Calculated properties

crystal & space group & functional & result \\
\hline
Pb$_{2}$HfOS$_{3}$ & Immm & r2SCAN & cell volume (Z = 2) 311.3 Å³ \\
K$_{4}$U$_{3}$HfS$_{8}$ & R-3m & r²SCAN+rVV10 & cell volume (hexagonal axes, Z = 3) 1208 Å³ \\
Pt$_{6}$NiIrSi$_{8}$ & Cm & PBEsol & cell volume 461.3 Å³; number of atoms in the cell 32; volume per atom 14.41 Å³ \\
monoclinic SnHgCu2Te3S & Cm, no. 8 & r²SCAN+rVV10 & cell volume (Z = 2) 438.9 Å³; volume per atom 27.43 Å³ \\